DFT results

TlGd(SeO4)2 (P-3m1, #164) was studied in r2SCAN meta-GGA, where its ΔE_hull equals 3 meV atom⁻¹, its atomisation energy per atom equals 4.28 eV/atom, its calculated density equals 4.79 g/cc and its formation energy per atom including spin-orbit coupling equals -1.435 eV/atom.
Within r2SCAN meta-GGA, MnC4N6 (Pnnm, #58) is found to have a ΔE_hull of 301 meV atom⁻¹, an atomisation energy per atom of 5.49 eV/atom and a calculated density of 1.82 g/cc.